{"compound": "MgInGaHfO6", "space_group": "No. 146", "method": "MACE-MPA-0 (machine-learned potential)", "cell volume (hexagonal axes, 30 atoms) [Å³]": 348.5}
{"compound": "TaCr8", "space_group": "No. 139", "method": "PBEsol", "unit-cell volume [Å³]": 214.2, "number of formula units Z": 2}
{"compound": "CsLi2(OH)3", "space_group": "No. 63", "method": "r²SCAN", "volume of the unit cell [Å³]": 420.1, "number of atoms in the cell": 36}
{"compound": "In3GaPSb3", "space_group": "No. 38", "method": "r2SCAN+D3(BJ)", "unit cell volume [Å³]": 491.8, "number of formula units Z": 2}